First-principles data

Crystal  Symmetry  Functional  Remark  Result
Ca$_{2}$Pt$_{2}$Ge  C2/c  r²SCAN  -  highest phonon frequency 237 cm-1; mean phonon frequency 136 cm-1; Debye temperature of the mean phonon frequency 261 K; widest phonon gap 0 cm-1; zero point energy 25.3 meV/atom; isochoric specific heat at 298 K 0.220 J/(g K)
LiHoGe  P$\bar{6}$2m  r²SCAN  may be too low, without LO-TO splitting  highest phonon frequency 415 cm-1